CB electrons in zinc aluminum telluride (ZnAl₂Te₄) (I4̄, tetragonal) was studied in HSE06+SOC, where its highest power factor normalised by the relaxation time at room temperature with a Seebeck coefficient of magnitude no less than 100 microvolts per K equals 9.6 ×10¹⁰ W/(m K² s) and its highest power factor normalised by the relaxation time at 600 K with a Seebeck coefficient of magnitude no less than 100 microvolts per K equals 40 ×10¹⁰ W/(m K² s). CB electrons in ordered RuSe₀.₅S₁.₅ (P2₁, monoclinic) was studied in r2SCAN+SOC (remark: The undoped crystal's own electrons and holes change the coefficient by 10 μV/K or more up to 10¹⁹ per cm³ at 900 K, and the second set's often at heavier doping and lower temperature too. Those values hang on the gap, and on giving electrons and holes the same relaxation time. r2SCAN usually makes a gap too narrow. HSE06 gives these bands a gap of 1.45 eV), where its (S²σ/τ)_max at room temperature equals 2.4 ×10¹⁰ W/(m K² s), its (S²σ/τ)_max at T = 600 K equals 6.7 ×10¹⁰ W/(m K² s) and its (S²σ/τ)_max at T = 900 K equals 12 ×10¹⁰ W/(m K² s). Within HSE06+SOC, electrons in Ba3(PO4)2 (R-3m) is found to have a (S²σ/τ)_max at room temperature of 12 ×10¹⁰ W/(m K² s), a (S²σ/τ)_max at T = 600 K of 31 ×10¹⁰ W/(m K² s) and a (S²σ/τ)_max at T = 900 K of 49 ×10¹⁰ W/(m K² s). Within r2SCAN+SOC, valence-band holes in AuSrBaSb (F4̄3m, cubic) (remark: The undoped crystal's own electrons and holes change the coefficient by 10 μV/K or more up to 10¹⁹ per cm³ at 900 K, and the second set's often at heavier doping and lower temperature too. Those values hang on the gap, and on giving electrons and holes the same relaxation time. r2SCAN usually makes a gap too narrow. HSE06 gives these bands a gap of 0.85 eV) is found to have a (S²σ/τ)_max at room temperature of 28 ×10¹⁰ W/(m K² s), a (S²σ/τ)_max at T = 600 K of 80 ×10¹⁰ W/(m K² s) and a (S²σ/τ)_max at T = 900 K of 120 ×10¹⁰ W/(m K² s). Valence-band holes in ordered PbZr₀.₅Ti₀.₅O₃ (Cm, monoclinic) was studied in r2SCAN+SOC, where its (S²σ/τ)_max at room temperature equals 12 ×10¹⁰ W/(m K² s), its (S²σ/τ)_max at T = 600 K equals 34 ×10¹⁰ W/(m K² s) and its (S²σ/τ)_max at T = 900 K equals 54 ×10¹⁰ W/(m K² s). CB electrons in strontium germanate (SrGeO₃) (P1̄, triclinic) was studied in HSE06, where its (S²σ/τ)_max at room temperature equals 2.7 ×10¹⁰ W/(m K² s), its (S²σ/τ)_max at T = 600 K equals 7.5 ×10¹⁰ W/(m K² s) and its (S²σ/τ)_max at T = 900 K equals 14 ×10¹⁰ W/(m K² s). CB electrons in LBO (lithium triborate) (Pna2₁, orthorhombic) was studied in r2SCAN+SOC, where its (S²σ/τ)_max at room temperature equals 14 ×10¹⁰ W/(m K² s), its (S²σ/τ)_max at T = 600 K equals 28 ×10¹⁰ W/(m K² s) and its (S²σ/τ)_max at T = 900 K equals 36 ×10¹⁰ W/(m K² s). Within r2SCAN+SOC, valence-band holes in Zn₃Sr₂O₅ (Immm, orthorhombic) (remark: The undoped crystal's own electrons and holes change the coefficient by 10 μV/K or more up to 10¹⁸ per cm³ at 900 K, and the second set's often at heavier doping and lower temperature too. Those values hang on the gap, and on giving electrons and holes the same relaxation time. r2SCAN usually makes a gap too narrow. HSE06 gives these bands a gap of 2.01 eV) is found to have a (S²σ/τ)_max at room temperature of 14 ×10¹⁰ W/(m K² s), a (S²σ/τ)_max at T = 600 K of 26 ×10¹⁰ W/(m K² s) and a (S²σ/τ)_max at T = 900 K of 37 ×10¹⁰ W/(m K² s). Within HSE06+SOC, CB electrons in InTeO₃F (P2₁/c, monoclinic) is found to have a (S²σ/τ)_max at room temperature of 9.2 ×10¹⁰ W/(m K² s), a (S²σ/τ)_max at T = 600 K of 21 ×10¹⁰ W/(m K² s) and a (S²σ/τ)_max at T = 900 K of 30 ×10¹⁰ W/(m K² s). Holes in MgPtF6 (R-3) was studied in r2SCAN+SOC (remark: The holes are so heavy that they may hop rather than move in bands, which the calculation assumes), where its (S²σ/τ)_max at room temperature equals 7.2 ×10¹⁰ W/(m K² s), its (S²σ/τ)_max at T = 600 K equals 4.9 ×10¹⁰ W/(m K² s) and its (S²σ/τ)_max at T = 900 K equals 3.6 ×10¹⁰ W/(m K² s). Valence-band holes in barium aluminosilicate (BaAl₂Si₂O₈) (P2₁/c, monoclinic) was studied in HSE06+SOC (remark: The holes are so heavy that they may hop rather than move in bands, which the calculation assumes), where its (S²σ/τ)_max at room temperature equals 2.1 ×10¹⁰ W/(m K² s), its (S²σ/τ)_max at T = 600 K equals 3.2 ×10¹⁰ W/(m K² s) and its (S²σ/τ)_max at T = 900 K equals 3.5 ×10¹⁰ W/(m K² s). CB electrons in Sr₃Ba₃As₄P₂ (P6̄2m, hexagonal) was studied in r2SCAN+SOC (remark: The undoped crystal's own electrons and holes change the coefficient by 10 μV/K or more up to 10¹⁸ per cm³ at 600 K and up to 10¹⁹ at 900 K, and the second set's often at heavier doping and lower temperature too. Those values hang on the gap, and on giving electrons and holes the same relaxation time. r2SCAN usually makes a gap too narrow. HSE06 gives these bands a gap of 0.87 eV), where its (S²σ/τ)_max at room temperature equals 6.6 ×10¹⁰ W/(m K² s), its (S²σ/τ)_max at T = 600 K equals 25 ×10¹⁰ W/(m K² s) and its (S²σ/τ)_max at T = 900 K equals 46 ×10¹⁰ W/(m K² s). Within r2SCAN+SOC, CB electrons in C₁₂H₂AgBr₂N₄ (P1̄, triclinic) (remark: The undoped crystal's own electrons and holes change the coefficient by 10 μV/K or more up to 10¹⁸ per cm³ at 300 K, up to 10²⁰ at 600 K and up to 10²⁰ at 900 K, and the second set's often at heavier doping and lower temperature too. Those values, of which some even have their sign reversed, hang on the gap, and on giving electrons and holes the same relaxation time. r2SCAN usually makes a gap too narrow. HSE06 gives these bands a gap of 0.55 eV) is found to have a (S²σ/τ)_max at room temperature of 7.2 ×10¹⁰ W/(m K² s), a (S²σ/τ)_max at T = 600 K of 6.6 ×10¹⁰ W/(m K² s) and a (S²σ/τ)_max at T = 900 K of 3.0 ×10¹⁰ W/(m K² s). Within HSE06+SOC, valence-band holes in YSr₂SbO₆ (P2₁/c, monoclinic) (remark: The holes are so heavy that they may hop rather than move in bands, which the calculation assumes) is found to have a (S²σ/τ)_max at room temperature of 16 ×10¹⁰ W/(m K² s) and a (S²σ/τ)_max at T = 600 K of 20 ×10¹⁰ W/(m K² s). Within r2SCAN+SOC, valence-band holes in CdHg₂Se₂S (Cmc2₁, orthorhombic) (remark: The undoped crystal's own electrons and holes change the coefficient by 10 μV/K or more up to 10¹⁹ per cm³ at 300 K, up to 10¹⁹ at 600 K and up to 10²⁰ at 900 K, and the second set's often at heavier doping and lower temperature too. Those values, of which some even have their sign reversed, hang on the gap, and on giving electrons and holes the same relaxation time. r2SCAN usually makes a gap too narrow. HSE06 gives these bands a gap of 0.54 eV) is found to have a (S²σ/τ)_max at room temperature of 7.0 ×10¹⁰ W/(m K² s), a (S²σ/τ)_max at T = 600 K of 23 ×10¹⁰ W/(m K² s) and a (S²σ/τ)_max at T = 900 K of 39 ×10¹⁰ W/(m K² s). Holes in MgAuO2 (Cmmm) was studied in r2SCAN+SOC (remark: The undoped crystal's own electrons and holes change the coefficient by 10 μV/K or more up to 10²⁰ per cm³ at 300 K, up to 10²⁰ at 600 K and up to 10²¹ at 900 K, and the second set's often at heavier doping and lower temperature too. Those values, of which some even have their sign reversed, hang on the overlap, and on giving electrons and holes the same relaxation time. r2SCAN can close a real gap. HSE06 gives these bands a gap of 0.37 eV), where its (S²σ/τ)_max at room temperature equals 2.2 ×10¹⁰ W/(m K² s), its (S²σ/τ)_max at T = 600 K equals 9.4 ×10¹⁰ W/(m K² s) and its (S²σ/τ)_max at T = 900 K equals 19 ×10¹⁰ W/(m K² s). CB electrons in CsCl-type ZnZr was studied in HSE06+SOC, where its (S²σ/τ)_max at room temperature equals 20 ×10¹⁰ W/(m K² s), its (S²σ/τ)_max at T = 600 K equals 34 ×10¹⁰ W/(m K² s) and its (S²σ/τ)_max at T = 900 K equals 27 ×10¹⁰ W/(m K² s). Valence-band holes in V₂Bi₄O₁₁ (Cm, monoclinic) was studied in r2SCAN+SOC, where its (S²σ/τ)_max at room temperature equals 9.3 ×10¹⁰ W/(m K² s), its (S²σ/τ)_max at T = 600 K equals 14 ×10¹⁰ W/(m K² s) and its (S²σ/τ)_max at T = 900 K equals 16 ×10¹⁰ W/(m K² s). Within HSE06+SOC, holes in cubic PbTiO3 (Pm-3m) is found to have a (S²σ/τ)_max at room temperature of 9.7 ×10¹⁰ W/(m K² s), a (S²σ/τ)_max at T = 600 K of 26 ×10¹⁰ W/(m K² s) and a (S²σ/τ)_max at T = 900 K of 46 ×10¹⁰ W/(m K² s). Within r2SCAN+SOC, valence-band holes in Sb₂Se₂S (R3̄m, rhombohedral) (remark: The undoped crystal's own electrons and holes change the coefficient by 10 μV/K or more up to 10¹⁸ per cm³ at 300 K, up to 10¹⁹ at 600 K and up to 10²⁰ at 900 K, and the second set's often at heavier doping and lower temperature too. Those values hang on the gap, and on giving electrons and holes the same relaxation time. r2SCAN usually makes a gap too narrow. HSE06 gives these bands a gap of 0.18 eV) is found to have a (S²σ/τ)_max at room temperature of 22 ×10¹⁰ W/(m K² s) and a (S²σ/τ)_max at T = 600 K of 51 ×10¹⁰ W/(m K² s). CB electrons in NbBa₂Li₃N₄ (C2/c, monoclinic) was studied in r2SCAN+SOC, where its (S²σ/τ)_max at room temperature equals 18 ×10¹⁰ W/(m K² s), its (S²σ/τ)_max at T = 600 K equals 36 ×10¹⁰ W/(m K² s) and its (S²σ/τ)_max at T = 900 K equals 48 ×10¹⁰ W/(m K² s). Within r2SCAN+SOC, holes in Ag2In2Se3S (C2) (remark: The undoped crystal's own electrons and holes change the coefficient by 10 μV/K or more up to 10¹⁸ per cm³ at 600 K and up to 10¹⁹ at 900 K, and the second set's often at heavier doping and lower temperature too. Those values, of which some even have their sign reversed, hang on the gap, and on giving electrons and holes the same relaxation time. r2SCAN usually makes a gap too narrow. HSE06 gives these bands a gap of 1.15 eV) is found to have a highest power factor normalised by the relaxation time at room temperature with a Seebeck coefficient of magnitude no less than 100 microvolts per K of 6.8 ×10¹⁰ W/(m K² s). Within r2SCAN+SOC, holes in PrAsS (Pnma) (remark: The undoped crystal's own electrons and holes change the coefficient by 10 μV/K or more up to 10¹⁸ per cm³ at 300 K, up to 10¹⁹ at 600 K and up to 10²⁰ at 900 K, and the second set's often at heavier doping and lower temperature too. Those values, of which some even have their sign reversed, hang on the gap, and on giving electrons and holes the same relaxation time. r2SCAN usually makes a gap too narrow. In the DFT code and without spin-orbit coupling, HSE06 gives these bands a gap of 0.05 eV) is found to have a highest power factor normalised by the relaxation time at room temperature with a Seebeck coefficient of magnitude no less than 100 microvolts per K of 9.5 ×10¹⁰ W/(m K² s) and a highest power factor normalised by the relaxation time at 600 K with a Seebeck coefficient of magnitude no less than 100 microvolts per K of 11 ×10¹⁰ W/(m K² s). Within r2SCAN+SOC, CB electrons in Cd₂MgO₃ (P3̄m1, trigonal) is found to have a (S²σ/τ)_max at room temperature of 1.9 ×10¹⁰ W/(m K² s), a (S²σ/τ)_max at T = 600 K of 5.2 ×10¹⁰ W/(m K² s) and a (S²σ/τ)_max at T = 900 K of 9.3 ×10¹⁰ W/(m K² s). Within HSE06+SOC, CB electrons in CuPt-ordered Ga₀.₅Al₀.₅As is found to have a (S²σ/τ)_max at room temperature of 13 ×10¹⁰ W/(m K² s), a (S²σ/τ)_max at T = 600 K of 48 ×10¹⁰ W/(m K² s) and a (S²σ/τ)_max at T = 900 K of 95 ×10¹⁰ W/(m K² s). Valence-band holes in AlBiF₆ (R3̄, rhombohedral) was studied in HSE06+SOC (remark: The holes are so heavy that they may hop rather than move in bands, which the calculation assumes), where its (S²σ/τ)_max at room temperature equals 11 ×10¹⁰ W/(m K² s), its (S²σ/τ)_max at T = 600 K equals 13 ×10¹⁰ W/(m K² s) and its (S²σ/τ)_max at T = 900 K equals 11 ×10¹⁰ W/(m K² s). Within r2SCAN+SOC, holes in Ba4Nb2WO12 (R3m) (remark: The holes are so heavy that they may hop rather than move in bands, which the calculation assumes) is found to have a (S²σ/τ)_max at room temperature of 21 ×10¹⁰ W/(m K² s), a (S²σ/τ)_max at T = 600 K of 27 ×10¹⁰ W/(m K² s) and a (S²σ/τ)_max at T = 900 K of 28 ×10¹⁰ W/(m K² s). CB electrons in MgSb₂Se₄ (C2/m, monoclinic) was studied in HSE06+SOC, where its highest power factor normalised by the relaxation time at room temperature with a Seebeck coefficient of magnitude no less than 100 microvolts per K equals 2.9 ×10¹⁰ W/(m K² s) and its highest power factor normalised by the relaxation time at 600 K with a Seebeck coefficient of magnitude no less than 100 microvolts per K equals 13 ×10¹⁰ W/(m K² s). Within r2SCAN+SOC, CB electrons in hafnium tungstate (HfW₂O₈) (P3̄m1, trigonal) is found to have a (S²σ/τ)_max at room temperature of 6.1 ×10¹⁰ W/(m K² s), a (S²σ/τ)_max at T = 600 K of 18 ×10¹⁰ W/(m K² s) and a (S²σ/τ)_max at T = 900 K of 33 ×10¹⁰ W/(m K² s). CB electrons in CuMgAs (P4/nmm, tetragonal) was studied in HSE06+SOC, where its highest power factor normalised by the relaxation time at 600 K with a Seebeck coefficient of magnitude no less than 100 microvolts per K equals 18 ×10¹⁰ W/(m K² s) and its highest power factor normalised by the relaxation time at 900 K with a Seebeck coefficient of magnitude no less than 100 microvolts per K equals 42 ×10¹⁰ W/(m K² s). CB electrons in barium magnesium orthosilicate (BaMgSiO₄) (P6₃, hexagonal) was studied in r2SCAN+SOC, where its (S²σ/τ)_max at room temperature equals 2.9 ×10¹⁰ W/(m K² s), its (S²σ/τ)_max at T = 600 K equals 8.6 ×10¹⁰ W/(m K² s) and its (S²σ/τ)_max at T = 900 K equals 15 ×10¹⁰ W/(m K² s). Electrons in Ta2O5 (Pmmn) was studied in HSE06+SOC, where its (S²σ/τ)_max at room temperature equals 11 ×10¹⁰ W/(m K² s), its (S²σ/τ)_max at T = 600 K equals 32 ×10¹⁰ W/(m K² s) and its (S²σ/τ)_max at T = 900 K equals 58 ×10¹⁰ W/(m K² s).